LiHSO₄ (No. 1) by r²SCAN+rVV10 → density 2.30 g/cm³, energy above competing phases 39 meV/atom, cohesive energy 4.26 eV/atom [expt.: LiHSO4 (P21/c): density = 2.123 g/cm³ (given as specific gravity)]
Li₃La₂Bi₃ (No. 166), share: 50 by HSE06 with 50% exact exchange → band gap by HSE06 with 50% exact exchange 0.32 eV
SiGe₃O₈ (No. 71) by RPBE (remark: doubtful: it includes the strain energy of another functional's geometry) → energy of mixing from GeO2 and SiO2 in the P42/mnm structure 23.12 meV/atom
Fr₂HfCl₆ (No. 162) by HSEsol → theoretical band gap 5.57 eV
Li2FeO3 (C2/m) by DFT-r2SCAN → net moment 0.00 μB per atom
GeSiC₂ (No. 160), -3.6% (112̄0) biaxial strain by GFN1-xTB (tight binding) → volume 11.6 Å³ per atom
Sr2LaNi (P-3m1) by DFT-r2SCAN → volume 40.2 Å³ per atom
Ca₄NiCo₂O₉ (No. 1) by DFT-r2SCAN → volume 11.4 Å³ per atom
matlockite-type BaFI by PET-OMAD-S (machine-learned potential) (remark: without LO-TO splitting) → top optical phonon 234 cm⁻¹
LuNbC₂ (No. 166) by MACE-MPA-0 (machine-learned potential) → lowest optical phonon at the zone centre (negative if imaginary) 126.4 cm⁻¹
TlFeBr₃ (No. 71) by DFT-r2SCAN → energy of formation -0.79 eV per atom
LaPdIn (No. 189) by DFT-PBE → theoretical band gap 0.00 eV
TaIr (No. 51) by r²SCAN, for the best-conducting or the mean polarisation → energy of the lowest plasmon for the best-conducting or the mean polarisation 14.92 eV
SbAs (No. 160) by r²SCAN+D4 → density of states within about 0.2 eV of the Fermi level 0.073 states/eV per atom
Mn₃PtB₂ (No. 38), ISPIN = 1 by DFT-r2SCAN → energy of formation 0.25 eV per atom
Nb₃CN₂ (No. 139) by DFT-PBEsol → density of states within about 0.2 eV of the Fermi level 0.443 states/eV per atom, shear modulus (Hill average) 172.6 GPa, Young's modulus (Hill average) 438.9 GPa, elastic constant C11 557.0 GPa, elastic constant C12 296.6 GPa, elastic constant C13 118.9 GPa